Sr<sub>2</sub>Pt<sub>9</sub>Al<sub>16</sub> (Immm) by r²SCAN → DOS at E<sub>F</sub> 0.32 per eV per atom
Ba2PdCu3Ge4 (P-4m2) by r²SCAN → zz component of the Ba electric-field-gradient tensor in its principal axis system 0.21 ×10²¹ V/m², asymmetry parameter η of the Ba EFG tensor 0.38, absolute value of the nuclear quadrupole coupling constant of barium 1.19 MHz, highest ν<sub>NQR</sub>(Ba) 0.611 MHz, zz component of the Pd electric-field-gradient tensor in its principal axis system 5.43 ×10²¹ V/m², asymmetry parameter η of the Pd EFG tensor 0.00
Zn3Ta2O8 (C2/c) by r²SCAN → hole effective mass along the b axis 3.2 m₀, m<sub>h</sub> at 7° to [100] 4.7 m₀, hole effective mass at 7° from the c* axis 15 m₀
BaSrAl<sub>4</sub>O<sub>8</sub> (P-31m) by GGA-PBEsol → θ<sub>D</sub> from elastic constants 490.1 K
orthorhombic PdSe<sub>2</sub> by HSE → calculated band gap 0.6 eV; vs observed: band gap 0.4 eV (distorted pyrite-type orthorhombic)
Sc<sub>5</sub>Zr<sub>4</sub>N<sub>10</sub> (C2/m), (001) slab, a half layer of N termination above ZrN by r²SCAN → work function Φ 3.5 eV
Ba<sub>3</sub>Hf<sub>2</sub>O<sub>7</sub> (I4/mmm), native oxygen interstitial by r2SCAN with HSE06 band edges → (0/−2) CTL above the VBM 2.50 eV, (0/−2) CTL below the CBM 2.69 eV
La4Ag2O (I4/mmm) by r²SCAN → average volume per atom 28 Å³/atom
ErZnGa (P6<sub>3</sub>mc) by r²SCAN → shear modulus of elasticity 67.7 GPa, elastic modulus (E) 161 GPa, Poisson ratio (ν) 0.19, mass density 8.68 g/cm3, bulk modulus B 84.1 GPa, universal anisotropy index A^U 0.17
BaCaCr<sub>2</sub>O<sub>8</sub> (P-3m1), hole carriers by HSE06 + spin-orbit coupling → maximum PF/τ at 300 K 11 ×10¹⁰ W/(m K² s), maximum PF/τ at 600 K 21 ×10¹⁰ W/(m K² s), maximum PF/τ at 900 K 26 ×10¹⁰ W/(m K² s)
Y<sub>4</sub>CTeSe<sub>2</sub> (P2/m) by r²SCAN → perceptual lightness L* 60, redness (a*) -7, colour coordinate b* 7, chroma in the CIE L*a*b* colour space 10
Mg<sub>4</sub>BeSi<sub>5</sub>F<sub>30</sub> (P1) by r²SCAN → shear modulus of elasticity 40 GPa, elastic modulus (E) 81 GPa
SrPbU<sub>2</sub>O<sub>8</sub> (R-3m) by r2SCAN shifted to the HSE06 gap + spin-orbit coupling → ordinary refractive index at 589 nm 2.56, c-axis refractive index at 589 nm 2.50
K2Zn2Si8O19 (C2) by r²SCAN (remark: signs depend on the cell's orientation) → electronic contribution to the Pockels coefficient r<sub>12</sub> -0.08 pm/V, electronic contribution to the Pockels coefficient r<sub>43</sub> -0.18 pm/V, electronic contribution to the Pockels coefficient r<sub>22</sub> 0.21 pm/V, electronic contribution to the Pockels coefficient r<sub>32</sub> -0.18 pm/V, electronic contribution to the Pockels coefficient r<sub>61</sub> -0.08 pm/V, electronic contribution to the Pockels coefficient r<sub>52</sub> 0.01 pm/V
ZnNi2WO6 (R3) by r2SCAN+U → formation energy relative to the convex hull 50 meV atom⁻¹, mass density 7.27 g/cm3
CaAuGaAl (Cmc21) by r²SCAN → perceptual lightness L* 79, redness (a*) 2, colour coordinate b* -2, chroma in the CIE L*a*b* colour space 3